Computed values

When AgCuSbTe3 [P21/m, no. 11] is calculated with r2SCAN+rVV10, the Bader volume averaged over Ag sites is 20.0 Å3, the Bader volume averaged over Cu sites is 14.5 Å3, the Bader volume averaged over Sb sites is 25.1 Å3 and the Bader volume averaged over Te sites is 33.5 Å3.
We ran r2SCAN+rVV10 on Y5Si3(0001) [P63/mcm]/MoS2(0001) [P63/mmc] and found that its shortest nearest-neighbor distance across the interface is 2.73 Å and its interfacial dipole is -2.31 eV.